formula  symmetry  case  functional  remark  result
Co2PdNi3  P3m1  -  PBEsol+DMFT  -  maximum dynamically screened moment of a d shell in the paramagnetic state 1.270 μ_B; instantaneous d-shell moment (maximum over sites) 1.774 μ_B; effective mass enhancement 2.788
stannite copper zinc germanium sulfide  -  neutral Ge vacancy (V_Ge), Ge-rich growth conditions  r²SCAN  -  unrelaxed defect formation energy 3.93 eV
I-42d MgGeAs2(110) on P-4m2 AlGaAs2(112) [zincblende (110)], fit 2  -  -  r2SCAN+rVV10 with dielectric-dependent hybrid r2SCAN band edges  not checked against measurements  VBO (film relative to the substrate) -0.06 eV; CBO (film relative to the substrate) -0.23 eV
YPdLi4  F-43m  -  LDA  -  electronic density of states near the Fermi level (within about 0.2 eV) 0.856 states/eV per atom
Sr2AuSb  P4/mmm  -  PET-OMAD-S (machine-learned potential)  -  atomic volume 29.1 Å³/atom
Fe3Ir  P4/mmm  -  r²SCAN  -  CIELAB lightness L* 79; CIE 1976 a* coordinate 0.00; b* 2; chroma C* 2
YScZn2Sn2  P6_3/mmc  (10-10) surface plane, ZnSn termination above YSc  r²SCAN  -  Δz of surface Zn (positive away from the slab center) 0.25 Å; Δz of surface Sn (positive away from the slab center) -0.02 Å
Sr6Se5S  C2/m  CB electrons  r2SCAN + SOC  -  900 K Seebeck coefficient when doped to 1e+18 carriers per cubic centimeter -633 uV/K; 900 K Seebeck coefficient when doped to 1e+19 carriers per cubic centimeter -435 uV/K; 900 K Seebeck coefficient when doped to 1e+20 carriers per cubic centimeter -241 uV/K; 900 K Seebeck coefficient when doped to 1e+21 carriers per cubic centimeter -82 uV/K
Mg7InGa5  Imm2  -  r²SCAN  -  mean atoms-in-molecules (AIM) basin volume for Mg 9.8 Å^3; mean atoms-in-molecules (AIM) basin volume for In 35.6 Å^3; mean atoms-in-molecules (AIM) basin volume for Ga 32.1 Å^3
Ti3SiB  Cmcm  -  HSEsol  -  electronic density of states near the Fermi level (within about 0.2 eV) 0.475 states/eV per atom
iron pyroborate  P-1  -  r2SCAN+U and HSE06  -  highest infrared-active longitudinal optical mode frequency 1547 cm^-1
C12H12Dy2N2O16  P-1  (10-1) surface plane, H (out of HO) termination above H (out of DyH), half a layer of O, H, O, half a layer of O, Dy (out of DyH), 2 C, O (out of HO) and H  r2SCAN+rVV10  -  Δz of surface H (positive away from the slab center) -0.13 Å